Values from experiment

- Cs2TiF6 (hexagonal, P-3m1, Z = 1, X-ray diffraction): unit-cell volume (lab-measured) 162.5 Å³, or 18.05 Å³ per atom